{"compound": "FeAlGe", "space_group": "P4_2/mmc, tetragonal", "method": "DFT (r2SCAN)", "normalized volume derivative of the magnetic moment, (V/M)(dM/dV)": 2.25, "K [GPa]": 103}
{"compound": "SrMnSi", "space_group": "P4/nmm, tetragonal", "method": "DFT (r2SCAN)", "normalized volume derivative of the magnetic moment, (V/M)(dM/dV)": 0.27, "K [GPa]": 46.1}
{"compound": "Ti4VCo3", "space_group": "Pmmm, orthorhombic", "method": "DFT (r2SCAN)", "normalized volume derivative of the magnetic moment, (V/M)(dM/dV)": 2.07, "K [GPa]": 140}
{"compound": "CaMn2Al10", "space_group": "Cmcm, orthorhombic", "method": "DFT (r2SCAN)", "normalized volume derivative of the magnetic moment, (V/M)(dM/dV)": 1.82, "K [GPa]": 81.3}
{"compound": "Y5Sb3", "space_group": "P6_3/mcm, hexagonal", "method": "r²SCAN+rVV10", "normalized volume derivative of the magnetic moment, (V/M)(dM/dV)": 1.75, "K [GPa]": 71.4}
{"compound": "Ti2MnGa", "space_group": "P4/mmm, tetragonal", "method": "DFT (r2SCAN)", "normalized volume derivative of the magnetic moment, (V/M)(dM/dV)": 0.91, "K [GPa]": 103}
{"compound": "ScZr2Rh", "space_group": "P4mm, tetragonal", "method": "DFT (r2SCAN)", "normalized volume derivative of the magnetic moment, (V/M)(dM/dV)": 0.21, "K [GPa]": 102}
{"compound": "BiNiIn2O6", "space_group": "R3", "method": "r²SCAN+U", "normalized volume derivative of the magnetic moment, (V/M)(dM/dV)": 0.23, "K [GPa]": 154}